Simulation summary

C11H11N5O7 (P-1) / r2SCAN+rVV10 / energy above hull: 494 meV/atom / cohesive energy: 4.70 eV/atom / density: 1.66 g/cm³
Ti5Pd6Al (Immm) / r²SCAN / elastic constant (C44): 87.3 GPa / elastic constant (C55): 42.6 GPa / elastic constant (C66): 76.2 GPa
niobium arsenide (I41md, tetragonal), Nb 3d5/2 core electrons / HSE (remark: The crystal has few states at the Fermi level, so the lifted electron may raise that level in the supercell, and the energy with it. In r2SCAN such crystals' lines lay up to 0.8 eV above those with the electron taken out) / binding energy from the Fermi level: 202.32 eV
beta-nickel pyroarsenate / HSE / calculated least direct gap: 4.82 eV
WNb2Ta3 (Cmmm, orthorhombic) / WC / density of states within about 0.4 eV of the Fermi level: 1.183 states/eV per atom
Sr3Ca2YTe6 (C2/m) / r2SCAN+rVV10 / calculated band gap: 0.00 eV
Ba3As4O (P21/c) / r2SCAN+rVV10 / electrons per atom (filled shells, O 2p): 5.2 / band centre from the valence band top (filled shells, O 2p): -2.60 eV
Sr2Mg3In4 (Cmce) / r²SCAN / resistivity times mean free path along worst axis: 34.7 ×10⁻¹⁶ Ω m²